Simulation summary

[rVV10] GeSiS3 (space group P21/c): volume of the unit cell = 468.1 Å³, number of formula units Z = 4
[DFT-r2SCAN] Hf3IrC2 (space group Cmcm): volume of the unit cell (24 atoms) = 344.4 Å³
[DFT-r2SCAN] SrGa2GeN4 (space group I-42m): volume of the unit cell = 205.1 Å³, number of atoms in the cell = 16, volume per atom = 12.82 Å³
[DFT-r2SCAN] TiNbSi4 (space group F222): volume of the unit cell (24 atoms) = 342.8 Å³, volume per atom = 14.28 Å³
[DFT-r2SCAN] Cr2Ga3Si (space group P4mm): volume of the unit cell = 1061 Å³, number of atoms in the cell = 72
[vdW-DF2] Ca3In2O6 (space group I4/mmm): volume of the unit cell = 343.0 Å³, number of atoms in the cell = 22
[PET-OMat-S (machine-learned potential)] RbKSr6 (space group P-6m2): volume of the unit cell (8 atoms) = 476.7 Å³
[PET-OMat-S (machine-learned potential)] Co2Pd (space group P-3m1): volume of the unit cell (Z = 1) = 37.68 Å³, volume per atom = 12.56 Å³
[DFT-r2SCAN] CrSnO2 (space group P63/mmc): volume of the unit cell = 106.1 Å³, number of formula units Z = 2
[DFT-PBEsol] CoPt2NiSi4 (space group Pm): volume of the unit cell = 106.4 Å³, number of formula units Z = 1, volume per atom = 13.30 Å³
[PBE+rVV10L] Ni2GeSi (space group Pmc21): volume of the unit cell = 103.1 Å³, number of formula units Z = 2, volume per atom = 12.89 Å³
[r2SCAN+rVV10] HfS2 (space group C2/m): volume of the unit cell = 271.6 Å³, number of formula units Z = 4
[rev-vdW-DF2] TaWTe4 (space group P-6m2): volume of the unit cell = 157.3 Å³, number of atoms in the cell = 6
[SCAN] InBNP (space group R3m): volume of the unit cell (hexagonal axes) = 165.8 Å³, number of atoms in the cell = 12
[DFT-r2SCAN] chalcopyrite-type LiPN2: volume of the unit cell (Z = 4) = 147.7 Å³
[SevenNet-0 (machine-learned potential)] UTi2 (space group Fd-3m): volume of the unit cell (Z = 8) = 449.2 Å³
[DFT-r2SCAN] AlB2-type NbB2 (space group P6/mmm): volume of the unit cell = 27.69 Å³, number of atoms in the cell = 3
[DFT (LDA)] CrO3 (space group Ama2): volume of the unit cell (Z = 4) = 210.1 Å³
[r2SCAN+rVV10] Y2Th4SnSe12 (space group P-1): volume of the unit cell = 488.7 Å³, number of atoms in the cell = 19
[BEEF-vdW] Zr3Co2Pd2In2Sb (space group I-4m2): volume of the unit cell = 394.8 Å³, number of formula units Z = 2
[OFR2] Bi3Te2S2 (space group C2/m): volume of the unit cell = 451.7 Å³, number of atoms in the cell = 14
[HSEsol] Cu2FeGaS4 (space group I-42m): volume of the unit cell (Z = 2) = 291.4 Å³
[rev-vdW-DF2] PdTe2O6F2 (space group P-3): volume of the unit cell (11 atoms) = 156.7 Å³
[DFT-HSE06] BaTi6O13 (space group P-1): volume of the unit cell = 458.4 Å³, number of atoms in the cell = 40
[DFT-r2SCAN] Zr3Ni5Pd4 (space group P-3m1): volume of the unit cell = 516.2 Å³, number of atoms in the cell = 36, volume per atom = 14.34 Å³
[DFT-r2SCAN] TaPt2Cu2 (space group C2/m): volume of the unit cell = 142.5 Å³, number of formula units Z = 2
[DFT-PBEsol] Pd2SSe (space group P-4m2): volume of the unit cell = 79.31 Å³, number of atoms in the cell = 4
[SevenNet-l3i5 (machine-learned potential)] Cr6RuRhN2 (space group P4/mmm): volume of the unit cell (10 atoms) = 111.2 Å³
[DFT-PBEsol] TaMo (space group Pm-3m): volume of the unit cell = 32.65 Å³, number of formula units Z = 1
[PET-MAD-S 1.6 (machine-learned potential)] Ti4RuIrSi4 (space group C2/m): volume of the unit cell (Z = 2) = 292.8 Å³, volume per atom = 14.64 Å³
[DFT-r2SCAN] MoNiP (space group P-62m): volume of the unit cell = 109.2 Å³, number of formula units Z = 3
[DFT-r2SCAN] Rh2PdSi3 (space group P212121): volume of the unit cell (Z = 4) = 315.8 Å³, volume per atom = 13.16 Å³